Computed values

Formula	Space group	Method	Result
AlGeTe	R-3m	vdW-DF3-opt2	unit-cell volume (hexagonal axes, 18 atoms) 508.7 Å³; volume per atom 28.26 Å³
BaCaGa	P4/nmm	PET-OMAD-S (machine-learned potential)	unit-cell volume 204.4 Å³; number of formula units Z 2
GaIn4P5	R3m	r²SCAN	unit-cell volume (hexagonal axes) 739.8 Å³; number of atoms in the cell 30
TiZrO4	P-4m2	PBE	unit-cell volume 65.19 Å³; number of formula units Z 1